Simulation summary

## PdNi₇Ge₈ (0 2 -1) [No. 2], spin-unpolarized
r2SCAN results
E_vac − E_F: 4.9 eV

## InPtRhTi (0 0 1) [No. 119], RhPt termination above TiIn
r2SCAN results
E_vac − E_F: 4.6 eV

## BaPt4In6 [I-42m], (001) surface, 10.0 Å film
r2SCAN+SOC results
E_vac − E_F: 4.1 eV

## Ga₂ZnAu₂La (11-20) [No. 164], 6.6 Å slab
HSE06 results
E_vac − E_F: 4.0 eV

## Ta₄BaO₆ (1 0 1) [No. 123], O (out of TaO₂) termination above TaO (out of TaO₂) and BaTa
r2SCAN results
E_vac − E_F: 3.3 eV

## YRh4Ga2Al [R-3m], (10-11) surface, ending in half a plane of Y over Rh
r2SCAN results
E_vac − E_F: 3.2 eV

## W₅Si₆ (1 0 5) [No. 139]
r2SCAN results
E_vac − E_F: 5.0 eV

## MnFe2B [Pnma], (210) surface
PBEsol results
E_vac − E_F: 4.1 eV

## CoYSi (11-24) [No. 194]
r2SCAN results
E_vac − E_F: 3.7 eV

## ScCaSe₂ (1 1 0) [No. 123], 14.0 Å slab
HSE06 results
E_vac − E_F: 2.3 eV

## TiTe₃ (1 0 -1) [No. 11]
r2SCAN+D4 results
E_vac − E_F: 4.5 eV

## LaAu [Pnma], (100) surface, ending in Au over La
r2SCAN results
E_vac − E_F: 3.6 eV

## CrGe [P213], (210) surface
r2SCAN results
E_vac − E_F: 4.5 eV

## Sr2IrN2 [I4/mmm], (211) surface
r2SCAN results
E_vac − E_F: 2.0 eV

## Tc₆Ba₄O₁₉ (1 0 0) [No. 197]
r2SCAN results
E_vac − E_F: 4.5 eV

## Y4ON3 [Pm-3m], (210) surface, ending in half a plane of Y2N2 over Y2ON
r2SCAN results
E_vac − E_F: 2.2 eV

## CrV₁₂Si₃ (2 1 2) [No. 47]
r2SCAN results
E_vac − E_F: 4.0 eV

## Mn2Co3Ga [Cmmm], (100) surface
r2SCAN results
E_vac − E_F: 4.5 eV

## Ag3Sb [Pmmn], (021) surface
r2SCAN results
E_vac − E_F: 4.5 eV

## Zr₅YN₄ (2 0 1) [No. 12]
r2SCAN results
E_vac − E_F: 3.8 eV

## Cu2Sn3, (0001) film, about 8 Å thick
rev-vdW-DF2 results
E_vac − E_F: 4.3 eV

## TiAl8 [I4/mmm], (001) surface, 3.9 Å film
r2SCAN results
E_vac − E_F: 4.4 eV

## NiCo₄ (1 0 1) [No. 87], a half layer of Ni termination above Co
r2SCAN results
E_vac − E_F: 4.4 eV

## AlCuSc₂ (0 0 1) [No. 123], Cu termination above Sc
r2SCAN results
E_vac − E_F: 4.5 eV